| crystal | space group | case | functional | softest optical mode frequency at q = 0 (negative if unstable) [cm-1] |
|---|---|---|---|---|
| Li2O | Fm-3m | +0.75% shear strain between [001] and [110] | DFT-PBEsol | 438.3 |